Calculated properties

Compound  Symmetry  Functional  Remark  Net moment [μB/formula unit]
tetragonal strontium ferromolybdate (Sr2FeMoO6)  P4/mmm  PBEsol+SOC  other calculations of this phase find no net moment  3.33